Computed values

MoScB$_{4}$ (space group R$\bar{3}$m, No. 166) | DFT (r2SCAN) | unit cell volume (hexagonal axes, 36 atoms): 341.3 Å³
BiCaO$_{3}$ (space group R3, No. 146) | DFT (r2SCAN) | unit cell volume (hexagonal axes): 448.2 Å³ | number of atoms in the cell: 30 | volume per atom: 14.94 Å³
Al$_{6}$Ta$_{2}$Nb (space group C222, No. 21) | MACE-MPA-0 (machine-learned potential) | unit cell volume: 300.5 Å³ | number of formula units Z: 2 | volume per atom: 16.69 Å³
NbSiAs (space group P4/nmm, No. 129) | DFT (r2SCAN) | conventional cell volume: 97.20 Å³ | number of atoms in the cell: 6